First-principles data

formula & symmetry & method & DOS at E$_{F}$ [per eV per atom] \\
\hline
ZnSc$_{3}$C$_{4}$ & Immm & r2SCAN & 0.23 \\
Pd$_{5}$Se$_{8}$ & F-43m & r2SCAN & 0.31 \\
Ca2Cu & C2/m & r2SCAN & 0.73 \\
Ga$_{2}$Ni$_{9}$S$_{2}$ & I-4m2 & r2SCAN & 0.61 \\
B4MgMo & Immm, #71 & r2SCAN & 0.22 \\
AlNi$_{6}$Ta & P4/mmm & r2SCAN & 0.13 \\
Zn$_{2}$Cu$_{3}$Ca & P6/mmm & r2SCAN & 0.35 \\
Al$_{5}$InSr$_{2}$Ba$_{3}$ & P-6m2 & r2SCAN & 0.52 \\